With DFT (PBEsol), we obtain for FeCu4S4 [I-42m, tetragonal] (+2% uniaxial strain along [001]) a lowest ω_opt(Γ) (< 0 if imaginary) of 85.67 cm^-1.